{"formula": "ordered Si0.5Ge0.5O2", "sg": "P21, monoclinic", "xc": "PBEsol", "unit cell volume (12 atoms) [Å³]": 187.1}
{"formula": "Ag6 Bi1 Li11 Na1 Sb5", "sg": "P-4m2, tetragonal", "xc": "r2SCAN", "unit cell volume (24 atoms) [Å³]": 447.8}
{"formula": "NbP3O10", "sg": "P-1", "xc": "r2SCAN", "unit cell volume (28 atoms) [Å³]": 404.3, "volume per atom [Å³]": 14.44}
{"formula": "Al1 Pd2 Ta1", "sg": "P4/mmm, tetragonal", "xc": "PBEsol", "unit cell volume [Å³]": 59.44, "number of atoms in the cell": 4}
{"formula": "Ag2 Si1 Te3", "sg": "Imm2, orthorhombic", "xc": "PBEsol", "unit cell volume [Å³]": 353.5, "number of formula units Z": 2}
{"formula": "Al4 Co2 Ni1 Ru1", "sg": "P4/mmm, tetragonal", "xc": "SevenNet-0 (machine-learned potential)", "unit cell volume [Å³]": 98.27, "number of formula units Z": 1}
{"formula": "Cd1 Mg1 S1 Se3 Zn2", "sg": "Cm, monoclinic", "xc": "PBEsol", "unit cell volume [Å³]": 764.6, "number of formula units Z": 4, "volume per atom [Å³]": 23.89}
{"formula": "Co3 Ga4 Ti1", "sg": "P4/mmm, tetragonal", "xc": "PBEsol", "unit cell volume [Å³]": 98.94, "number of formula units Z": 1}
{"formula": "Ir2 O6 W1", "sg": "P-31m, trigonal", "xc": "r2SCAN+U", "unit cell volume (9 atoms) [Å³]": 95.40, "volume per atom [Å³]": 10.60}
{"formula": "wurtzite LiCl", "xc": "r2SCAN", "unit cell volume [Å³]": 81.80, "number of atoms in the cell": 4}
{"formula": "Ag1 Br1 Fr2 I5 Lu1", "sg": "I4mm, tetragonal", "xc": "r2SCAN+SOC", "unit cell volume [Å³]": 844.6, "number of formula units Z": 2, "volume per atom [Å³]": 42.23}
{"formula": "LuScCu2O2Se2", "sg": "P4mm", "xc": "PBEsol", "unit cell volume [Å³]": 119.2, "number of formula units Z": 1, "volume per atom [Å³]": 14.90}
{"formula": "Ca1 Mg1 O2", "sg": "R-3m, rhombohedral", "xc": "r2SCAN+rVV10", "unit cell volume (hexagonal axes) [Å³]": 136.7, "number of atoms in the cell": 12}
{"formula": "Cr1 Hf3 Te8", "sg": "R-3m, rhombohedral", "xc": "r2SCAN+rVV10", "unit cell volume (hexagonal axes, Z = 3) [Å³]": 1097}
{"formula": "Fe1 S1", "sg": "R32, rhombohedral", "xc": "r2SCAN", "unit cell volume (hexagonal axes, Z = 18) [Å³]": 542.5}
{"formula": "Si6 Sn1", "sg": "P-1, triclinic", "xc": "r2SCAN", "unit cell volume (14 atoms) [Å³]": 306.9, "volume per atom [Å³]": 21.92}